Computed values

Compound, Method, Remark, φ_Bn [eV], φ_Bp [eV]
NbRh3 in contact with germanium (110), r²SCAN with HSE06 band edges, this method failed its lab check, 0.59, 0.06